{"formula": "orthorhombic SrCu4Ag", "sg": "Cmmm", "xc": "r2SCAN meta-GGA", "real permittivity ε′ at 633 nm": -9.8, "imaginary part of the dielectric function at 633 nm": 9.1}
{"formula": "BaNiGa3", "sg": "Cmcm", "xc": "r2SCAN meta-GGA", "real permittivity ε′ at 633 nm": -7.8, "imaginary part of the dielectric function at 633 nm": 13}
{"formula": "orthorhombic YMg14Al", "sg": "Amm2", "xc": "r2SCAN meta-GGA", "real permittivity ε′ at 633 nm": -26, "imaginary part of the dielectric function at 633 nm": 15}
{"formula": "orthorhombic CaAuSn2", "sg": "Cmcm", "xc": "r2SCAN meta-GGA", "real permittivity ε′ at 633 nm": 1.1, "imaginary part of the dielectric function at 633 nm": 21}
{"formula": "Y5SnS5", "sg": "C2/m", "xc": "r2SCAN+rVV10", "real permittivity ε′ at 633 nm": 5.1, "imaginary part of the dielectric function at 633 nm": 6.4}
{"formula": "monoclinic Ta3Nb4W4", "sg": "C2/m", "xc": "r2SCAN meta-GGA", "real permittivity ε′ at 633 nm": -2.2, "imaginary part of the dielectric function at 633 nm": 22}
{"formula": "orthorhombic BaCa2Au2", "sg": "Cmc2_1", "xc": "r2SCAN meta-GGA", "real permittivity ε′ at 633 nm": -10, "imaginary part of the dielectric function at 633 nm": 8.7}
{"formula": "tetragonal ScHfNb", "sg": "P4/nmm", "xc": "r2SCAN meta-GGA", "real permittivity ε′ at 633 nm": -4.4, "imaginary part of the dielectric function at 633 nm": 15}
{"formula": "tetragonal Ti2NbCu", "sg": "P4/mmm", "xc": "r2SCAN meta-GGA", "real permittivity ε′ at 633 nm": -4.2, "imaginary part of the dielectric function at 633 nm": 25}
{"formula": "rhombohedral Sc6Mo7", "sg": "R-3m", "xc": "r2SCAN meta-GGA", "real permittivity ε′ at 633 nm": -6.3, "imaginary part of the dielectric function at 633 nm": 24}
{"formula": "cubic Ca6Sn2NS", "sg": "Fm-3m", "xc": "r2SCAN+rVV10", "real permittivity ε′ at 633 nm": 12, "imaginary part of the dielectric function at 633 nm": 3.2}
{"formula": "orthorhombic Ba2AuZn", "sg": "Amm2", "xc": "r2SCAN meta-GGA", "real permittivity ε′ at 633 nm": -9.0, "imaginary part of the dielectric function at 633 nm": 8.0}